B1 AlAs
functional: SCAN
cell volume: 144.8 Å³
number of formula units Z: 4

Cs5SnP3 (C2/m)
functional: DFT-r2SCAN
unit cell volume: 1529 Å³
number of formula units Z: 4

Mn5Ru (P-62m)
functional: r2SCAN+rVV10
cell volume (6 atoms): 65.29 Å³

NaBe2CrO4 (R-3m)
functional: r2SCAN+U
unit cell volume (hexagonal axes, 24 atoms): 205.7 Å³
volume per atom: 8.570 Å³

NbCu2CoAl2 (Pmma)
functional: DFT-HSE06
unit-cell volume (Z = 2): 157.1 Å³
volume per atom: 13.09 Å³

K2RuF6 (P-3m1)
functional: DFT (LDA)
conventional cell volume: 118.1 Å³
number of formula units Z: 1

TaSbS5 (P2/m)
functional: DFT-PBEsol
volume of the unit cell (Z = 2): 322.7 Å³

LaAl2GaO6 (R3)
functional: DFT-PBEsol
volume of the conventional unit cell (hexagonal axes): 311.4 Å³
number of formula units Z: 3
volume per atom: 10.38 Å³

NaLa2SbO6 (P21/c)
functional: DFT-r2SCAN
volume of the conventional unit cell: 277.2 Å³
number of atoms in the cell: 20
volume per atom: 13.86 Å³

SrYZn2Si2 (P-3m1)
functional: DFT-r2SCAN
unit-cell volume (6 atoms): 129.8 Å³

InGaAlN3 (Cm)
functional: PET-OMat-S (machine-learned potential)
unit cell volume: 304.4 Å³
number of formula units Z: 4

D019 MoCo3 (P63/mmc)
functional: DFT-r2SCAN
cell volume V (Z = 2): 90.75 Å³

Cs2AgAuS2 (C2/m)
functional: r2SCAN+rVV10
cell volume: 384.2 Å³
number of formula units Z: 2

ordered LiI0.75Br0.25 (Pm-3m)
functional: DFT (LDA)
unit cell volume (8 atoms): 185.3 Å³

Bi12CoIn3O28 (C2)
functional: DFT-r2SCAN
unit-cell volume (88 atoms): 1260 Å³

ReAlGe (P4/nmm)
functional: DFT-r2SCAN
unit cell volume (Z = 2): 85.98 Å³

CoCuAgAl2 (Cmcm)
functional: DFT-PBEsol
cell volume V (Z = 4): 279.2 Å³
volume per atom: 13.96 Å³

Sb2Se3 (C2/m)
functional: optB88-vdW
cell volume: 284.4 Å³
number of formula units Z: 2

ZrScAg2Ga2 (C2/m)
functional: HISS
conventional cell volume (Z = 2): 222.2 Å³

cubic antiperovskite Li3OCl
functional: DFT-r2SCAN
unit cell volume: 57.05 Å³
number of atoms in the cell: 5
volume per atom: 11.41 Å³

Ca6LaTe8 (Fm-3m)
functional: r2SCAN+rVV10
unit cell volume: 2035 Å³
number of atoms in the cell: 60

Hg3Zn3Se4Te2 (P3m1)
functional: SevenNet-0 (machine-learned potential)
unit cell volume: 348.1 Å³
number of atoms in the cell: 12

BiScTe3 (R3m)
functional: rev-vdW-DF2
conventional cell volume (hexagonal axes, 15 atoms): 480.6 Å³

Ir5Pt3 (P4/mmm)
functional: HISS
volume of the conventional unit cell (Z = 1): 114.2 Å³

Sr2Ag4Ga2SnSi (C2)
functional: DFT-r2SCAN
conventional cell volume: 448.2 Å³
number of formula units Z: 2
volume per atom: 22.41 Å³

NaCl-type NaH
functional: PBE+D3(BJ)
volume of the unit cell: 104.6 Å³
number of atoms in the cell: 8
volume per atom: 13.07 Å³

Ag2Sb2MnSe6 (C2/m)
functional: DFT-r2SCAN
volume of the unit cell (22 atoms): 525.9 Å³

Na2AlBSe4 (I-4)
functional: vdW-DF2
volume of the conventional unit cell (16 atoms): 398.4 Å³

La2Ru2Zn (Immm)
functional: MACE-MPA-0 (machine-learned potential)
cell volume (Z = 2): 218.6 Å³

3C-GeC
functional: DFT-PBE
unit cell volume: 97.66 Å³
number of formula units Z: 4

Ni3Au3Sn2 (Pm)
functional: DFT-PBEsol
unit-cell volume: 123.6 Å³
number of atoms in the cell: 8

GeSeS (P21/c)
functional: r2SCAN+rVV10
unit cell volume (12 atoms): 308.9 Å³